r2SCAN gives tetragonal TaZn (P4/nmm) a unit cell volume of 66.32 Å³ and a number of formula units Z of 2.

PBE predicts that D03 triiron silicide has a conventional cell volume of 175.6 Å³ and a number of formula units Z of 4.

SevenNet-0 (machine-learned potential) gives tetragonal BaSrTi2O6 (BST50) (P4/mmm) a conventional cell volume (10 atoms) of 127.0 Å³.

optPBE-vdW gives rhombohedral ScRh2Ga4 (R-3m) a cell volume V (hexagonal axes) of 348.1 Å³ and a number of formula units Z of 3.